Task: estimate the MACE-MPA-0 (machine-learned potential) result for Cd₆SnSSe₆ (R3m).
Answer: volume of the unit cell (hexagonal axes, 42 atoms) 999.4 Å³

Task: estimate the r2SCAN meta-GGA result for In4Al2N3As3 (P3m1).
Answer: volume of the unit cell 235.9 Å³ and number of formula units Z 1